Computed values

| Crystal | Method | Remark | Theoretical gap with tail states [eV] |
|---|---|---|---|
| a-Al0.52La0.29Ta0.1Si0.09O1.645 | HSE | a learned potential made the glass | 5.447 |